compound, space group, functional, nearest neighbours (Mn–Ni) [Å], nearest neighbours (Sc–Mn) [Å]
Sc2Mn3Ni, "P63/mmc, #194", DFT (r2SCAN), 2.55, 2.98